Calculated properties

Pb1 Pd7 Sb2 (space group Fmmm) by DFT (PBEsol) (remark: doubtful: it relaxed to a cell whose proportions differ from the given one's by over 8%) -> cell volume 714.5 Å³, number of atoms in the cell 40
GaAlB2N4 (space group Pmm2) by DFT-LDA -> cell volume V (8 atoms) 82.67 Å³
Ca3O2Te (space group P-3m1) by r2SCAN meta-GGA -> unit cell volume 113.3 Å³, number of atoms in the cell 6, volume per atom 18.89 Å³
Au2 Bi1 Cu2 In1 (space group I4mm) by MACE-MPA-0 (machine-learned potential) -> conventional cell volume 236.5 Å³, number of formula units Z 2
Ba1 In2 O4 (space group P21/c) by DFT (PBE) -> volume of the unit cell (Z = 8) 858.5 Å³, volume per atom 15.33 Å³
Cd1 Sc6 Si1 Zn4 (space group Cmmm) by MACE-MPA-0 (machine-learned potential) -> unit-cell volume (24 atoms) 455.7 Å³
La1 N1 O1 Sr1 (space group R3m) by r2SCAN meta-GGA -> cell volume (hexagonal axes, Z = 3) 217.7 Å³
Cl1 Cu2 I1 (space group P-4m2) by r²SCAN+rVV10 -> unit-cell volume 90.68 Å³, number of formula units Z 1
Pd1 Ta5 (space group P4/mmm) by PET-OMAD-S (machine-learned potential) -> unit-cell volume (Z = 1) 103.1 Å³
Sc2Cr4Ge5 (space group Ibam) by r2SCAN meta-GGA -> cell volume V 697.8 Å³, number of atoms in the cell 44, volume per atom 15.86 Å³
Co1 Ge2 Ni2 Pd1 (space group P-6m2) by MS-B86bl -> cell volume V (Z = 1) 74.30 Å³, volume per atom 12.38 Å³
t-ZrO2 by PET-OMAD-S (machine-learned potential) -> cell volume V (6 atoms) 66.50 Å³
LaIr2SnSb (space group P4/nmm) by DFT (PBEsol) -> conventional cell volume 212.6 Å³, number of formula units Z 2
C2 Fe1 Ir2 Ni1 (space group P-62m) by DFT (PBE) -> unit cell volume 190.3 Å³, number of formula units Z 3
Pt by DFT (PBE) -> cell volume (4 atoms) 62.59 Å³
Ag2 Mg1 Sr1 Zn2 (space group P-3m1) by PET-OMat-S (machine-learned potential) -> cell volume V (6 atoms) 133.6 Å³, volume per atom 22.27 Å³
Pd3Au (space group R-3m) by N12 -> conventional cell volume (hexagonal axes, 12 atoms) 185.0 Å³
Bi1 La1 Li1 (space group P63/mmc) by r²SCAN+rVV10 -> conventional cell volume (6 atoms) 161.4 Å³
Ba1 Ge4 Pd2 Si2 Sr1 (space group Amm2) by DFT (PBEsol) -> volume of the unit cell (20 atoms) 399.1 Å³
Al1 Au1 Se2 (space group P-4m2) by DFT-LDA -> cell volume V (Z = 1) 85.49 Å³
Co1 Ga1 Pd1 Sc1 (space group F-43m) by WC (remark: not the ground state) -> volume of the unit cell 230.0 Å³, number of atoms in the cell 16, volume per atom 14.38 Å³
Cd1 S4 Se1 Zn4 (space group I-4m2) by SCAN+rVV10 -> unit-cell volume 417.6 Å³, number of atoms in the cell 20
S3 Se1 Ta1 W1 (space group P3m1) by optB88-vdW -> unit cell volume (6 atoms) 118.4 Å³
Al1 Au1 S2 (space group R3m) by DFT (PBE) -> volume of the conventional unit cell (hexagonal axes) 276.7 Å³, number of atoms in the cell 12
Se2 Sn1 Zn1 (space group P63mc) by r²SCAN+rVV10 -> unit-cell volume 219.3 Å³, number of formula units Z 2, volume per atom 27.42 Å³
As4 Ba1 Ca1 Mn4 (space group Pm) by DFT (PBEsol) (remark: not the ground state) -> volume of the conventional unit cell 187.8 Å³, number of atoms in the cell 10, volume per atom 18.78 Å³
C14 Cs3 (space group P-3m1) by r²SCAN+rVV10 -> unit cell volume 816.5 Å³, number of atoms in the cell 51
Mg7 O32 Sc16 V1 (space group P-43m) by r²SCAN0 -> unit cell volume (56 atoms) 664.2 Å³, volume per atom 11.86 Å³
Re1 S8 Ta1 W2 (space group P-6m2) by PBE+D3(BJ) -> cell volume 212.5 Å³, number of formula units Z 1
S4 Sn3 Te4 V1 (space group P3m1) by rVV10 -> conventional cell volume 324.2 Å³, number of atoms in the cell 12
Cr4 Mg1 S8 V1 (space group P2/m) by r2SCAN meta-GGA -> unit cell volume (14 atoms) 242.9 Å³
Ca3ZnN (space group Pm-3m) by r2SCAN meta-GGA -> conventional cell volume 115.4 Å³, number of formula units Z 1